Compound & Symmetry & Case & Theory & Remark & Result \\
\hline
Zn3Ta2O8 & C2/c & (11-1) surface, ending in 2 O over Zn and ZnTaO, from the bulk band edges & HSE06 hybrid DFT & - & surface ionization potential 8.7 eV \\
ordered Ba$_{0.8}$Sr$_{0.2}$SnO$_{3}$(001) slab & No. 123 & outermost layer SnO$_{2}$, subsurface SrO, from the bulk band edges & HSE06 hybrid DFT & - & surface ionization potential 6.2 eV \\
PdSeO$_{3}$ & - & P incorporated on the O sublattice (P$_{\mathrm{O}}$) (3-fold site) in a sheet, 1 of 18 replaced & r2SCAN meta-GGA & doubtful & ionization potential 5.2 eV \\
ZrBrCl & No. 160 & atomically thin sheet, 4-layer-thick film & r2SCAN meta-GGA & doubtful & surface ionization potential 4.2 eV \\
Al2TeS2 & Cc & (010) surface & r2SCAN meta-GGA & - & surface ionization potential 5.8 eV \\
GeSe$_{2}$(100) slab & No. 43 & outermost layer half a layer of Ge, subsurface Se, from the bulk band edges & r2SCAN+rVV10 & - & surface ionization potential 6.2 eV \\
ScYO$_{3}$(10$\bar{1}$0) slab & No. 185 & outermost layer O, subsurface YScO, O and ScYO3, from the bulk band edges & r2SCAN meta-GGA & - & surface ionization potential 5.2 eV \\
FeSr$_{2}$SbO$_{6}$(110) slab & No. 87 & outermost layer Sr$_{2}$O$_{2}$, subsurface O, from the bulk band edges & HSE06 hybrid DFT & - & surface ionization potential 4.6 eV \\
AgAsF$_{7}$(001) slab & No. 62 & outermost layer 2 F (out of AsF$_{2}$), subsurface F, As (out of AsF$_{2}$) and F, from the bulk band edges & HSE06 hybrid DFT & - & surface ionization potential 11.1 eV \\
C$_{3}$H$_{9}$AsN$_{6}$O$_{4}$(1$\bar{1}$1) slab & No. 2 & outermost layer H, subsurface O, from the bulk band edges & r2SCAN+rVV10 & - & surface ionization potential 6.6 eV \\
As$_{2}$TeSe$_{2}$(100) slab & No. 12 & - & r2SCAN meta-GGA & - & surface ionization potential 5.1 eV \\
MgB$_{7}$(010) slab & No. 74 & outermost layer B, subsurface B and 3 B, from the bulk band edges & r2SCAN meta-GGA & - & surface ionization potential 4.8 eV \\